First-principles data

Al₂Ba₂NaH₁₁ (I4/mmm, no. 139) by r2SCAN shifted to the HSE06 gap => ordinary refractive index at 589 nm 1.93, RI at 589 nm (along c) 1.88
ordered Hf₀.₅Ti₁.₅N (C2/m, no. 12) by HSE06 => calculated electronic band gap 0.0 eV
ordered Hf₀.₅Ti₁.₅P (I4mm, no. 107) by r2SCAN => frequency of the lowest Γ-point optical mode (negative values denote imaginary frequencies) 131.4 cm^-1
C5H6AgN3O3 (P1) by r2SCAN+rVV10 => number of electrons in occupied 2p states per N atom 3.2, occupied N 2p band center relative to the valence band maximum -6.33 eV, number of electrons in occupied 1s states per H atom 0.6, occupied H 1s band center relative to the valence band maximum -6.89 eV
Fe3IrN (Pm-3m) by PBEsol+SOC => total magnetic moment per atom 1.4 μB/atom
Fe₆Sc₃YSi₂ (P3m1, no. 156) by r2SCAN => E_form -0.4 eV per atom
Ga₃AuPt₂Mg₃ (P6̄2m, no. 189) by r2SCAN => absorption cross section per unit volume of a small sphere in water from 400 to 700 nm 22 μm²/μm³, absorption cross section per unit volume of a small sphere in water from 700 to 1350 nm 2.9 μm²/μm³
NiHI₃ (P1̄, no. 2) by r2SCAN+U+rVV10 => number of electrons in occupied 3d states per Ni atom 8.4, occupied Ni 3d band center relative to the valence band maximum -3.88 eV, number of electrons in occupied 1s states per H atom 0.7, occupied H 1s band center relative to the valence band maximum -5.33 eV, number of electrons in occupied 5p states per I atom 5.3, occupied I 5p band center relative to the valence band maximum -2.12 eV